When Ga7 N3 Sb4 (#146) is calculated with hybrid DFT (HSE06), the unit cell volume (hexagonal axes) is 818.1 Å³, the number of formula units Z is 3 and the volume per atom is 19.48 Å³.

When Cl6 Sn1 Zn1 (#148) is calculated with DFT (r2SCAN), the unit cell volume (hexagonal axes) is 556.8 Å³ and the number of formula units Z is 3.

When Sb2S2Se (R-3m) is calculated with HSE06+D3(BJ), the unit cell volume (hexagonal axes) is 357.9 Å³ and the number of atoms in the cell is 15.

We ran DFT-PBEsol on Au4 Mo1 (#87) and found that its unit cell volume (Z = 2) is 165.6 Å³.

When Li2CN2 (I4/mmm) is calculated with DFT (LDA), the unit cell volume (10 atoms) is 111.2 Å³.

We ran DFT-PBEsol on La4 P1 Te3 (#65) and found that its unit cell volume (16 atoms) is 498.5 Å³.

We ran r2SCAN+SOC on In3 Ti5 (#65) and found that its unit cell volume is 297.0 Å³ and its number of formula units Z is 2.

We ran DFT (r2SCAN) on Mg1 Pb1 S2 (#166) and found that its unit cell volume (hexagonal axes, Z = 3) is 265.1 Å³.

We ran DFT (r2SCAN) on Cu1 Mo6 Pt1 (#200) and found that its unit cell volume is 120.4 Å³, its number of formula units Z is 1 and its volume per atom is 15.06 Å³.

We ran DFT-PBE on Ti (P6/mmm) and found that its unit cell volume (3 atoms) is 51.44 Å³ and its volume per atom is 17.15 Å³.

We ran DFT-PBEsol on B4 Ce2 Pt3 Ru3 (#191) and found that its unit cell volume is 161.3 Å³ and its number of formula units Z is 1.

When Pb5 Rh4 Sn3 (#215) is calculated with MACE-MPA-0 (machine-learned potential), the unit cell volume (Z = 1) is 286.0 Å³.

We ran DFT (r2SCAN) on In5 Ru6 Sn1 (#65) and found that its unit cell volume is 395.4 Å³, its number of formula units Z is 2 and its volume per atom is 16.48 Å³.

We ran hybrid DFT (HSE06) on Ga1 Ge2 Li1 N4 (#82) and found that its unit cell volume (16 atoms) is 174.1 Å³.

We ran DFT-PBE on Cd1 S1 (#36) and found that its unit cell volume (Z = 4) is 207.2 Å³.

We ran DFT-PBEsol on CuPt-ordered In0.5Ga0.5P (#160) and found that its unit cell volume (hexagonal axes, 12 atoms) is 272.4 Å³.